## rutile manganese difluoride
PBEsol results
net magnetic moment: 0.00 μB per formula unit

## KBa7Bi2SbTe3 (P21/m)
r2SCAN+rVV10 results
net moment per formula unit: 0.00 μB

## EuNiGaAl3 (Cmcm)
r2SCAN results
magnetic moment: 0.00 μB per formula unit

## CuBr2 (C2/m)
r2SCAN+D4 results
net moment per formula unit: 0.00 μB

## ZrMo2O8 (zirconium(IV) molybdate) (P-31c)
r2SCAN+D4 results
magnetic moment per formula unit: 0.00 μB

## Hf3Be5Si (P-6m2)
r2SCAN results
total magnetic moment: 0.00 μB/formula unit

## Ti2PdSn (Fm-3m)
PBEsol results
magnetic moment: 0.00 μB per formula unit

## Co3Al (I4/mmm)
HSE06 results
remark: another spin order may be lower
total spin moment: 5.21 μB/formula unit

## Mg2MnSe3 (Imm2)
PBEsol results
remark: not the ground state
net moment per formula unit: 5.00 μB

## AgMn2AlTe4 (I-4)
r2SCAN+rVV10 results
total spin moment: 0.00 μB per formula unit

## MoRu (Pm-3m)
PBEsol results
remark: doubtful
total magnetic moment: 0.00 μB per formula unit

## NiMnSnTe3 (Cmcm)
r2SCAN+rVV10 results
magnetic moment per formula unit: 3.8 μB

## Ca2FeNbO6 (P21/c)
r2SCAN results
total magnetic moment per formula unit: 0.00 μB

## V2CrZn (P4/mmm)
r2SCAN results
net moment per formula unit: 0.00 μB

## TiRu2P3 (R-3m)
r2SCAN+rVV10 results
magnetic moment per formula unit: 0.00 μB

## monoclinic CuO (C2/c)
optB86b-vdW results
magnetic moment: 0.00 μB per formula unit

## Sc2GeS (I41/amd)
r2SCAN results
M_tot per f.u.: 0.00 Bohr magnetons

## MgMn2(PO4)2 (P1)
r2SCAN+U results
net magnetic moment: 0.00 μB per formula unit

## Ni2Cu (P-3m1)
r2SCAN-L results
total magnetic moment: 1.03 μB per formula unit

## Ba2MgS3 (Pnma)
r2SCAN+rVV10 results
net magnetic moment: 0.00 μB per formula unit

## Ba2Mn2Bi2O (P63/mmc)
r2SCAN results
net magnetic moment: 0.00 μB per formula unit

## PrCuAl (P-62m)
r2SCAN results
remark: 4f moments left out
magnetic moment: 0.00 μB per formula unit

## YCr2B6 (Immm)
r2SCAN results
net moment: 0.00 μB/formula unit

## spinel manganese thiochromite (Fd-3m)
PBEsol results
remark: not the ground state
total spin moment per formula unit: 10.98 μB